DFT results

CaCuPd3Zn2 (Fmm2) by r²SCAN → unit-cell volume 447.6 Å³, number of formula units Z 4